{"formula": "Al6C3N2", "sg": "R-3m, no. 166", "case": "(0001) slab", "xc": "r2SCAN meta-GGA", "electron work function [eV]": 3.6}
{"formula": "CrCoB", "sg": "Pnma, no. 62", "case": "(112) slab", "xc": "r2SCAN meta-GGA", "electron work function [eV]": 4.7}
{"formula": "FeNi2", "sg": "I4/mmm, no. 139", "case": "(110) slab, 7.0 Å film", "xc": "DFT (PBEsol)", "electron work function [eV]": 4.8}
{"formula": "Au8Zn2Sb", "sg": "C2/m, no. 12", "case": "(51-1) slab", "xc": "r2SCAN meta-GGA", "electron work function [eV]": 5.0}
{"formula": "Ca2Rh5B4", "sg": "Fmmm, no. 69", "case": "(111) slab, terminated by Rh over Ca", "xc": "r2SCAN meta-GGA", "electron work function [eV]": 3.6}
{"formula": "Pd6Ag5Sn", "sg": "P2/m, no. 10", "case": "(12-2) slab", "xc": "RPBE", "electron work function [eV]": 4.5}
{"formula": "TiNb2", "sg": "P-3m1, no. 164", "case": "(10-11) slab", "xc": "r2SCAN+rVV10", "electron work function [eV]": 3.6}
{"formula": "Ca3GaO", "sg": "Pm-3m, no. 221", "case": "(100) slab, terminated by CaGa over Ca2O", "xc": "r2SCAN meta-GGA", "electron work function [eV]": 2.8}
{"formula": "Mg3Y2Co2", "sg": "Cmmm", "case": "(100) surface, 9.3 Å film", "xc": "r2SCAN meta-GGA", "electron work function [eV]": 3.3}
{"formula": "ScTa4C5", "sg": "R-3m, no. 166", "case": "(10-110) slab, terminated by ScTa4C5 over ScTa4C5", "xc": "r2SCAN meta-GGA", "electron work function [eV]": 3.6}
{"formula": "Ce5C6Br3", "sg": "C2/m", "case": "(20-1) surface, ending in C over C", "xc": "r2SCAN meta-GGA", "electron work function [eV]": 4.9}
{"formula": "UOS", "sg": "P4/nmm", "case": "(100) surface, 3.7 Å film", "xc": "DFT (PBEsol)", "remark": "doubtful", "electron work function [eV]": 4.4}
{"formula": "Hf2SnO2", "sg": "I4/mmm, no. 139", "case": "(112) slab", "xc": "r2SCAN meta-GGA", "electron work function [eV]": 3.6}
{"formula": "Co2Ni", "sg": "P-3m1, no. 164", "case": "(10-10) slab", "xc": "r2SCAN+rVV10", "electron work function [eV]": 4.7}
{"formula": "MnNi4Ga3", "sg": "R-3m, no. 166", "case": "(01-18) slab, terminated by MnNi4Ga3 over MnNi4Ga3", "xc": "r2SCAN meta-GGA", "electron work function [eV]": 4.8}
{"formula": "YMgAl", "sg": "P-62m, no. 189", "case": "(11-21) slab, terminated by 2 Al over 2 Y", "xc": "r2SCAN meta-GGA", "electron work function [eV]": 3.9}
{"formula": "MgZr3PdPt2Al2", "sg": "Amm2", "case": "(011) surface, ending in Mg over Pt", "xc": "r2SCAN meta-GGA", "electron work function [eV]": 4.0}
{"formula": "SrNiSn3", "sg": "I4mm, no. 107", "case": "(100) slab, terminated by SrNiSn3 over SrNiSn3", "xc": "r2SCAN meta-GGA", "electron work function [eV]": 3.8}
{"formula": "LaRhSi3", "sg": "I4mm, no. 107", "case": "(001) slab, terminated by Rh over 2 Si", "xc": "r2SCAN meta-GGA", "electron work function [eV]": 4.5}
{"formula": "Y2Cu2GeSn", "sg": "P3m1, no. 156", "case": "(11-20) slab, 8.7 Å film", "xc": "DFT-LDA", "remark": "doubtful", "electron work function [eV]": 3.7}
{"formula": "Fe5B2P", "sg": "I4/mcm, no. 140", "case": "(110) slab, terminated by 2 Fe over Fe2P2", "xc": "r2SCAN meta-GGA", "electron work function [eV]": 4.4}
{"formula": "HfPtPd2", "sg": "I4/mmm, no. 139", "case": "(100) slab, 9.9 Å film", "xc": "DFT (PBEsol)", "electron work function [eV]": 4.4}
{"formula": "NiAlSi", "sg": "P4/nmm", "case": "(112) surface, no spin", "xc": "r2SCAN meta-GGA", "electron work function [eV]": 4.8}
{"formula": "Fe3CoAl4", "sg": "P4/mmm, no. 123", "case": "(001) slab, terminated by Fe over Al and Co", "xc": "r2SCAN meta-GGA", "electron work function [eV]": 4.3}